Computed values

Formula & Space group & Method & Result \\
\hline
Pt7Pd & Fm-3m & optB86b-vdW & volume of the conventional unit cell 489.8 Å³; number of atoms in the cell 32; volume per atom 15.31 Å³ \\
Fe$_2$RhBr$_8$ & Cm & r2SCAN+U+rVV10 & volume of the conventional unit cell (Z = 2) 636.0 Å³ \\